{"compound": "CsRbPbZn2S4", "space_group": "Cm, no. 8", "method": "GGA-PBEsol", "unit cell volume (18 atoms) [Å³]": 470.4}
{"compound": "MgHg2S3", "space_group": "Imm2, no. 44", "method": "r2SCAN+rVV10", "unit cell volume [Å³]": 293.6, "number of atoms in the cell": 12, "volume per atom [Å³]": 24.47}
{"compound": "TiNb2N3", "space_group": "I4/mmm", "method": "GGA-PBEsol", "unit cell volume (12 atoms) [Å³]": 121.5}
{"compound": "LuCo3", "space_group": "R-3m, no. 166", "method": "GGA-PBEsol", "conventional cell volume (hexagonal axes) [Å³]": 482.0, "number of formula units Z": 9}
{"compound": "pyrite-type NiS2", "space_group": "Pa-3", "method": "r2SCAN0", "conventional cell volume (Z = 4) [Å³]": 191.6}
{"compound": "NiIr2", "space_group": "Immm, no. 71", "method": "r2SCAN meta-GGA", "conventional cell volume (Z = 2) [Å³]": 78.24}
{"compound": "ordered AlP0.5As0.5", "space_group": "R-3m, no. 166", "method": "MACE-MPA-0 (machine-learned potential)", "cell volume V (hexagonal axes) [Å³]": 206.5, "number of atoms in the cell": 12}
{"compound": "C6H10N2O4", "space_group": "Ibam", "method": "CHGNet 0.3.0+D3(BJ) (machine-learned potential)", "cell volume (88 atoms) [Å³]": 692.3}
{"compound": "Pb3MgSe2Te2", "space_group": "R3m", "method": "PET-OMat-S (machine-learned potential)", "volume of the conventional unit cell (hexagonal axes) [Å³]": 730.5, "number of atoms in the cell": 24}
{"compound": "Zr3RuLi2", "space_group": "P4/mmm, no. 123", "method": "HSE06 hybrid DFT", "conventional cell volume (Z = 1) [Å³]": 108.5}
{"compound": "W2MoO7", "space_group": "P2/c, no. 13", "method": "r2SCAN+U+rVV10", "unit cell volume [Å³]": 467.2, "number of atoms in the cell": 40}
{"compound": "InGaTlSb3", "space_group": "Cc, no. 9", "method": "r2SCAN+D4", "cell volume V (24 atoms) [Å³]": 798.0}
{"compound": "MgIr3", "space_group": "Imm2, no. 44", "method": "HSEsol", "volume of the unit cell (Z = 2) [Å³]": 111.5}
{"compound": "Pb2HfTiO6", "space_group": "P4mm, no. 99", "method": "GGA-PBEsol", "cell volume (10 atoms) [Å³]": 132.8}
{"compound": "MgZn2Te3", "space_group": "Cc", "method": "r2SCAN meta-GGA", "cell volume [Å³]": 726.2, "number of atoms in the cell": 24}
{"compound": "barium metatantalate", "space_group": "Pbam, no. 55", "method": "GGA-PBEsol", "cell volume V (18 atoms) [Å³]": 246.5}